DFT results

With r2SCAN+rVV10 with HSE06 band edges, we obtain for a film of tetragonal Ba$_2$ZrO$_4$(001) on trigonal Te(10$\bar{1}$0) a valence offset (film less substrate) of -1.66 eV and a conduction offset (film less substrate) of 2.53 eV.
With r2SCAN+rVV10 with HSE06 band edges, we obtain for Fddd Ag2SeO4(011) on Pm-3m BaSnO3(110) a valence offset (film less substrate) of 0.216 eV and a conduction offset (film less substrate) of -0.334 eV.
Calculations on a film of cubic CsPbF$_3$(100) on PbFCl-type CaHBr(001) with r2SCAN+rVV10 with HSE06 band edges yield a valence offset (film less substrate) of 3.28 eV.
With r2SCAN+rVV10 with HSE06 band edges, we obtain for a film of monoclinic As$_2$Se$_3$(010) on orthorhombic Sc$_2$Te$_3$(001) a valence offset (film less substrate) of -1.40 eV and a conduction offset (film less substrate) of 0.24 eV.
Calculations on a film of cubic CsPbCl$_3$(100) on cubic ZnSe(100), coincidence cell 2 with r2SCAN+rVV10 with HSE06 band edges yield a valence offset (film less substrate) of 0.129 eV and a conduction offset (film less substrate) of -0.660 eV.
With r2SCAN+rVV10 with HSE06 band edges, we obtain for a film of cuprite Cu$_2$O(110) on cubic GeTe(110) a valence offset (film less substrate) of -0.59 eV and a conduction offset (film less substrate) of 1.08 eV.
With r2SCAN+rVV10 with HSE06 band edges, we obtain for a film of tetragonal AgIn$_5$Se$_8$(001) on tetragonal BaCu$_2$O$_2$(001) a valence offset (film less substrate) of -0.89 eV and a conduction offset (film less substrate) of -2.30 eV.
Calculations on a film of monoclinic AlNbO$_4$(001) on hexagonal ZnO(10$\bar{1}$0) with r2SCAN+rVV10 with HSE06 band edges yield a valence offset (film less substrate) of -1.73 eV and a conduction offset (film less substrate) of 0.86 eV.